DFT results

When ZnIn2Te3Se (P1) is calculated with r²SCAN+rVV10, the valence-band separation Ev1 − Ev2 is 0.01 eV.
We ran r²SCAN+rVV10 on RaClF (P4/nmm) and found that its valence-band separation Ev1 − Ev2 is 0.02 eV.
We ran r2SCAN meta-GGA on Rb3LaAc2O6 (C2/m) and found that its valence-band separation Ev1 − Ev2 is 0.03 eV.
When Ba5Dy8Zn4O21 (I4/m) is calculated with r2SCAN meta-GGA, the valence-band separation Ev1 − Ev2 is 0.01 eV.